Computed values

Sc2CuAg (No. 123)
functional: r²SCAN
unit-cell volume (Z = 1): 73.66 Å³

ZrTeF2 (No. 59)
functional: r²SCAN
unit-cell volume (Z = 2): 125.5 Å³

KYTe2 (No. 166)
functional: PBEsol
unit-cell volume (hexagonal axes, 12 atoms): 411.8 Å³

NdPt2O4 (P42/mmc)
functional: r2SCAN+rVV10
unit-cell volume (14 atoms): 191.1 Å³

chalcopyrite CuAlS2 (I-42d)
functional: r2SCAN+D3(BJ)
unit-cell volume: 289.3 Å³
number of atoms in the cell: 16

ordered Ge0.25Si0.75 (No. 42)
functional: GFN1-xTB (tight binding)
unit-cell volume: 379.2 Å³
number of atoms in the cell: 16

TaZnGa2 (No. 123)
functional: r2SCAN+rVV10
unit-cell volume: 60.60 Å³
number of formula units Z: 1
volume per atom: 15.15 Å³

Fe2In3 (No. 164)
functional: MACE-MPA-0 (machine-learned potential)
unit-cell volume (5 atoms): 95.55 Å³